Formula, Symmetry, Functional, Calculated minimum direct band gap [eV]
CeRbCs₂F₆, No. 14, DFT-HSE06, 3.82